Computed values

formula	space group	theory	avg. imaginary dielectric constant from band-to-band transitions (800–2500 nm)	⟨σ<sub>abs</sub>⟩/V over the 700–1350 nm band for a small sphere in H₂O [μm² per μm³]	⟨σ<sub>abs</sub>⟩/V over the 400–700 nm band for a small sphere in H₂O [μm² per μm³]
tetragonal Pd<sub>8</sub>Pt<sub>11</sub>Zn<sub>5</sub>	P4/mmm, no. 123	r2SCAN	73.8	2.8	14.5
tetragonal BaPd<sub>2</sub>Al<sub>2</sub>	I4/mmm, no. 139	r2SCAN	36.7	3.4	35.3